With r²SCAN, we obtain for the 155Gd nuclear gamma resonance (NGR) spectrum of orthorhombic La2GdMg3Ir2Pd (Amm2, #38) a δ(Gd) relative to the SmPd3 source of 0.18 mm/s, a nuclear quadrupole coupling constant of gadolinium of 3.07 mm/s, a Vzz at the Gd nucleus of 6.97 ×10²¹ V/m² and an EFG asymmetry parameter η at the Gd site of 0.98.
Calculations on the 155Gd nuclear gamma resonance (NGR) spectrum of orthorhombic GdFe5P3 (Pnma, #62) with r²SCAN yield a δ(Gd) relative to the SmPd3 source of 0.53 mm/s, a nuclear quadrupole coupling constant of gadolinium of -1.38 mm/s, a Vzz at the Gd nucleus of -3.14 ×10²¹ V/m² and an EFG asymmetry parameter η at the Gd site of 0.59.
With r2SCAN+rVV10, we obtain for the 155Gd Mössbauer spectrum of Gd2TeI2 (R-3m) a δ(Gd) relative to the SmPd3 source of 0.74 mm/s, a nuclear quadrupole coupling constant of gadolinium of 0.49 mm/s, a Vzz at the Gd nucleus of 1.11 ×10²¹ V/m² and an EFG asymmetry parameter η at the Gd site of 0.97.
Calculations on the 155Gd Mössbauer spectrum of GdF3 (Pnma) with r²SCAN yield a δ(Gd) relative to the SmPd3 source of 0.63 mm/s, a nuclear quadrupole coupling constant of gadolinium of 5.89 mm/s, a Vzz at the Gd nucleus of 13.4 ×10²¹ V/m² and an EFG asymmetry parameter η at the Gd site of 0.39.